First-principles data

r²SCAN run on orthorhombic CoNi₉ intermetallic in Cmcm, #63 finished: total magnetization = 8.54 μB per formula unit
r2SCAN+rVV10 run on tetragonal MgAl₂GeAs₄ in I4̄2m, #121 finished: net magnetic moment = 0.00 μB per formula unit
r²SCAN run on MgBe2Te3 in Cmc21 finished: net magnetic moment = 0.00 μB per formula unit
r2SCAN+rVV10 run on rock-salt GaTe in Fm3̄m, #225 finished: magnetic moment per formula unit = 0.00 μB
GGA-PBEsol run on monoclinic MnFe₃Ni₄ intermetallic in P2/m, #10 (remark: another spin order may be lower) finished: total spin moment = 11.84 μB per formula unit
r²SCAN run on orthorhombic Li₆SnGe₂O₉ in Cmc2₁, #36 finished: total spin moment = 0.00 μB/formula unit
GGA-PBE run on trigonal zirconium tantalum sulfide (ZrTaS₃) in P3̄1m, #162 finished: total magnetic moment per formula unit = 0.00 μB
r²SCAN run on Ti5S8 in C2/m finished: total magnetic moment per formula unit = 0.00 μ_B
r²SCAN run on Rh3InSnTe2 in R-3m finished: magnetic moment per formula unit = 0.00 μB
r²SCAN run on orthorhombic lithium lanthanum sulfide (LiLa₂S₃) in Pnma, #62 (remark: the magnetic order is undecided) finished: total magnetic moment = 0.56 μB per formula unit
r²SCAN run on orthorhombic Mn₂NF in Cmmm, #65 finished: net magnetic moment = 0.05 μB/formula unit
r2SCAN+rVV10 run on YInSe2 in R-3m finished: magnetic moment = 0.00 μB per formula unit
GGA-PBE run on tetragonal lanthanum platinum phosphide (LaPtP) in I4₁md, #109 finished: magnetic moment = 0.00 μB/formula unit
r2SCAN+rVV10 run on Ag2ScInF12 in P-1 finished: net moment per formula unit = 0.00 μB
r²SCAN run on orthorhombic Ti₆NbIn₅ intermetallic in Cmmm, #65 finished: total magnetization = 0.00 μB per formula unit
r²SCAN run on cubic Hf₆CuAu intermetallic in Pm3̄, #200 finished: net magnetic moment = 0.00 μB per formula unit
r²SCAN run on hexagonal TaSn₂ intermetallic in P6₂22, #180 finished: total spin moment per formula unit = 0.00 μB
r²SCAN run on rhombohedral Sc₂GeSe₄ in R3̄m, #166 finished: magnetic moment = 0.00 μB per formula unit
HSE run on Cu2InCoSe4 in I-42m (remark: another spin order may be lower) finished: magnetic moment = 2.0 μB per formula unit
r²SCAN run on tetragonal potassium actinium niobium oxide (KAcNb₂O₆) in P4/mmm, #123 finished: magnetic moment = 0.00 μB/formula unit
r2SCAN+U run on orthorhombic lithium nickel manganese oxide (LiNi₂MnO₄) in Cmce, #64 finished: magnetic moment = 4.0 μB/formula unit
r2SCAN0 run on triclinic yttrium aluminum rhodium oxide (Y₈Al₇RhO₂₄) in P1̄, #2 finished: net magnetic moment = 0.00 μB/formula unit
r2SCAN+SOC run on rhombohedral Ca₂Co₃Au intermetallic in R3̄m, #166 (remark: another spin order may be lower) finished: magnetic moment = 3.94 μB per formula unit
vdW-DF-cx run on GeSb2Te4 in R3m finished: total spin moment = 0.00 μB/formula unit